Calculated properties

Calculations on tetragonal Be4CsAs3 in P4/mmm, no. 123 (-3% uniaxial strain along [001]) with PBEsol+D3 yield a calculated smallest direct gap of 0.516 eV.